Simulation summary

formula  functional  cell volume V (8 atoms) [Å³]
2H epsilon-GaSe  optB86b-vdW  199.2